Computed values

r²SCAN run on orthorhombic hafnium titanium nitride HfTi3N4 in Cmmm finished: bulk modulus K = 285 GPa